Simulation summary

Crystal; Symmetry; Case; Functional; Result
orthorhombic BaO6PbSn2; Amm2; (001) biaxial strain, ε = +1%; r2SCAN; "strain energy 2.178 meV per atom; average of the two in-plane principal stresses (tension taken as positive) 2.634 GPa"
monoclinic Ge3Si2Sn3; Cm; (001) biaxial strain, ε = +0.5%; MACE-MPA-0 (machine-learned potential); "strain energy 0.292 meV per atom; average of the two in-plane principal stresses (tension taken as positive) 0.350 GPa"
cubic F6HgRb2; Fm-3m; -1.6% [001] uniaxial strain; PBEsol; "strain energy -0.221 meV per atom; uniaxial normal stress (compression negative) 0.135 GPa"
Mn3Fe2Co2; R3m; +1% biaxial strain in the (0001) plane, other dimensions held; SevenNet-0 (machine-learned potential); "strain energy 3.751 meV per atom; average of the two in-plane principal stresses (tension taken as positive) 5.373 GPa"
YZnAl; P63/mmc; -2.4% biaxial strain in the (0001) plane; r2SCAN; "strain energy 13.05 meV per atom; average of the two in-plane principal stresses (tension taken as positive) -4.331 GPa"
tetragonal Pt8Ta; I4/mmm; uniaxial ε_[100] = +1.6%, ε⊥ = 0; PET-OMat-S (machine-learned potential); "strain energy 4.327 meV per atom; uniaxial normal stress (compression negative) 5.354 GPa"
rhombohedral Hg3Te7Zn4; R3m; (0001) biaxial strain, ε = -3%; BEEF-vdW; "strain energy 13.47 meV per atom; average of the two in-plane principal stresses (tension taken as positive) -2.183 GPa"
zircon-type hafnium silicate; -; applied [110]–[001] shear of +1.5%; PET-MAD-S 1.6 (machine-learned potential); "strain energy 0.867 meV per atom; tangential stress 1.722 GPa"
tetragonal Ni2Sc3Zn; P4/mmm; (100) biaxial strain, ε = +1.2%; PET-OMat-S (machine-learned potential); "strain energy 1.925 meV per atom; average of the two in-plane principal stresses (tension taken as positive) 1.497 GPa"
wurtzite aluminum phosphide; P63mc; (0001) biaxial strain, ε∥ = +2%, ε⊥ = 0; LDA; "strain energy 10.54 meV per atom; average of the two in-plane principal stresses (tension taken as positive) 4.058 GPa"
hexagonal SSeW; P-6m2; applied [1-100]–[0001] shear of +3.6%; rVV10; "strain energy 1.130 meV per atom; tangential stress 0.477 GPa"
hexagonal AlAsHNa; P63mc; -2% [11-20] uniaxial strain; r2SCAN; "strain energy 2.249 meV per atom; uniaxial normal stress (compression negative) -1.954 GPa"
tetragonal zirconia; -; +1% [001] uniaxial strain; MS-B86bl; "strain energy 0.641 meV per atom; uniaxial normal stress (compression negative) 2.242 GPa"
rock-salt MgSe; Fm-3m; -3% uniaxial strain along [111]; LDA; "strain energy 6.152 meV per atom; uniaxial normal stress (compression negative) -3.231 GPa"
ZnSe; R3m; +2% biaxial strain in the (0001) plane, other dimensions held; r2SCAN; "strain energy 8.512 meV per atom; average of the two in-plane principal stresses (tension taken as positive) 2.864 GPa"
B2NP; P3m1; +2% biaxial strain in the (10-10) plane; PBEsol; "strain energy 12.19 meV per atom; average of the two in-plane principal stresses (tension taken as positive) 11.02 GPa"
monoclinic AsGaIn5PSb4; Cm; +0.5% [100] uniaxial strain; LDA; "strain energy 0.120 meV per atom; uniaxial normal stress (compression negative) 0.257 GPa"
B19 PtTi; -; +1.5% [001] uniaxial strain; PET-OMat-S (machine-learned potential); "strain energy 2.458 meV per atom; uniaxial normal stress (compression negative) 3.332 GPa"
rhombohedral BBe2F2FrO3; R32; (0001) biaxial strain, ε = -2%; r2SCAN; "strain energy 8.267 meV per atom; average of the two in-plane principal stresses (tension taken as positive) -4.779 GPa"
monoclinic CaO2 (calcium peroxide); C2/c; (001) biaxial strain, ε = -3%; LDA; "strain energy 15.04 meV per atom; average of the two in-plane principal stresses (tension taken as positive) -7.204 GPa"
tetragonal NbRh6Ta; P4/mmm; (001) biaxial strain, ε = -3%; PET-OMAD-S (machine-learned potential); "strain energy 36.69 meV per atom; average of the two in-plane principal stresses (tension taken as positive) -14.68 GPa"
cubic AsCs2F6Rb; Fm-3m; +1.6% [110] uniaxial strain; r2SCAN; "strain energy 0.417 meV per atom; uniaxial normal stress (compression negative) 0.401 GPa"
Ruddlesden-Popper barium orthostannate; I4/mmm; (001) biaxial strain, ε = -1.6%; TM; "strain energy 6.218 meV per atom; average of the two in-plane principal stresses (tension taken as positive) -3.556 GPa"
cubic GeN8Si5; F-43m; +0.8% [111] uniaxial strain; r2SCAN; "strain energy 1.245 meV per atom; uniaxial normal stress (compression negative) 5.845 GPa"
monoclinic As3CuSn2; Cc; applied [100]–[010] shear of +1.5%; PBEsol; "strain energy 0.534 meV per atom; tangential stress 0.453 GPa"
monoclinic SSc4Se3Te2; C2; (010) biaxial strain, ε = +1%; PBEsol; "strain energy 1.939 meV per atom; average of the two in-plane principal stresses (tension taken as positive) 1.205 GPa"
monoclinic AlIn3P3Sb; Pm; +1.2% [100] uniaxial strain; r2SCAN; "strain energy 0.724 meV per atom; uniaxial normal stress (compression negative) 0.742 GPa"
trigonal Au3PdSn6; P3m1; (0001) biaxial strain, ε∥ = -2.4%, ε⊥ = 0; PBEsol; "strain energy 18.27 meV per atom; average of the two in-plane principal stresses (tension taken as positive) -5.255 GPa"
tetragonal Cu2O2Sr; I41/amd; (100) biaxial strain, ε = -1.5%; MACE-MPA-0+D3(BJ) (machine-learned potential); "strain energy 3.979 meV per atom; average of the two in-plane principal stresses (tension taken as positive) -3.031 GPa"
monoclinic AlGaSSe2; Cc; (001) biaxial strain, ε∥ = -4.5%, ε⊥ = 0; LDA; "strain energy 35.73 meV per atom; average of the two in-plane principal stresses (tension taken as positive) -6.337 GPa"
cubic BaO4Sr3; Pm-3m; (001) biaxial strain, ε∥ = +2%, ε⊥ = 0; optB88-vdW; "strain energy 8.943 meV per atom; average of the two in-plane principal stresses (tension taken as positive) 3.677 GPa"
cubic Ta12TiW2Zr; Fm-3; +1% [110] uniaxial strain; CHGNet 0.3.0 (machine-learned potential); "strain energy 0.441 meV per atom; uniaxial normal stress (compression negative) 0.772 GPa"